Computed values

1. Ce₂Rh₃Be [R-3m]: r2SCAN resistivity × MFP, worst axis 22.8 ×10⁻¹⁶ Ω m², degree of transport spin polarisation -22 %
2. Ti4GeSi3 [P21/m], dilute Ta solute: r2SCAN (remark: it replaces Ti) ΔH_soln (at solute saturation) 0.11 eV, solute-induced volume change 0.3 Å³ per solute atom
3. Cu2ZnSnS4 [I-42m]: r2SCAN with HSE06 band edges p-type pinning level above the valence band edge 0.18 eV, n-type pinning energy below the conduction band minimum 0.39 eV
4. Ti₂VIr [Fm-3m]: r2SCAN shortest Ti–Ir distance 2.69 angstrom, shortest Ti–V distance 2.69 angstrom
5. CsYAgTe3 [Cmcm], (011) surface: r2SCAN+rVV10 specific surface energy 0.4 J m-2
6. HgCd₃Se₄ [P-43m], (1 0 0) facet, terminated by Cd (out of HgCd), with 2 Se beneath, from the bulk band edges: HSE06 valence band maximum below the vacuum level 5.8 eV
7. LiNbWO6 [P-421m]: r2SCAN K/G 1.76, P-wave velocity V_P 5.77 km s⁻¹, shear sound velocity 3.28 km s⁻¹, Debye-averaged speed of sound 3.65 km s⁻¹, Debye temperature T_D 484 K, κ_min 1.4 W/(m K)
8. Na2SnAs2S6 [P-3]: HSE06 with spin-orbit coupling computed band gap 1.6 eV